DFT results

hexagonal Re₃B₄ [P6₃/mmc, No. 194]
functional: r2SCAN
mass density: 14.46 g/cm^3
energy relative to competing phases: 0 meV/atom
cohesive energy of the solid: 7.18 eV/atom
electronic DOS g(E_F): 0.26 per eV per atom